Calculated properties

HSE06 run on CdIBr in P3m1, trigonal finished: calculated energy band gap = 3.1 eV
DD-r2SCANH with spin-orbit coupling run on GaCdCuS₃ in Cm, monoclinic finished: calculated energy band gap = 1.5 eV
GW (G0W0@PBE) run on cubic AlP, +1% strain applied along the [111] axis finished: calculated energy band gap = 2.3 eV; vs experiment: unstrained AlP (F-43m): band gap 2.5 eV (300 K)
r2SCAN run on Fe4NiP in Cmmm finished: calculated energy band gap = 0.0 eV
PBEsol run on Cu₂CoAl in P4mm, tetragonal finished: calculated energy band gap = 0.0 eV
r2SCANh run on CaCuScC₃N₆ in P6₃, hexagonal finished: calculated energy band gap = 2.9 eV
HSE06 run on KHCO₃ in P1, triclinic finished: calculated energy band gap = 6.9 eV
PBE run on Cu₂AgNi in R3m, rhombohedral finished: calculated energy band gap = 0.0 eV
HSE06 run on Be₄Si₂O₇Cl₂ in Cmc2₁, orthorhombic finished: calculated energy band gap = 6.9 eV
PBEsol run on Co₃Mn in R3̄m, rhombohedral, -1.5% equibiaxial strain in (0001), other strain components zero finished: calculated energy band gap = 0.0 eV
LDA run on YGaN2 in P-4m2, at 5 GPa finished: calculated energy band gap = 0.4 eV
HSE06 run on BaHgO2 in Pnnm finished: calculated energy band gap = 4.0 eV
r2SCAN+rVV10 run on TlSe-type KInS2 in I4/mcm finished: calculated energy band gap = 2.7 eV
PBEsol run on NiAs-type ScTe in P63/mmc, +1.2% uniaxial strain along [0001] finished: calculated energy band gap = 0.0 eV
HSE06 run on ThSeBr2 in C2/m finished: calculated energy band gap = 2.5 eV
r2SCAN run on CrRe3B2 in Fmm2 finished: calculated energy band gap = 0.0 eV